[r2SCAN+rVV10] NdBiO2Cl2 (space group P4mm): bulk modulus K = 82 GPa
[r2SCAN+rVV10] BaAu2GeSe2S2 (space group C2): shear modulus μ = 11.8 GPa, Young's modulus = 31.9 GPa, ν = 0.35, density ρ = 6.58 g/cc, bulk modulus of elasticity = 33.8 GPa, Ranganathan–Ostoja-Starzewski anisotropy index = 1.7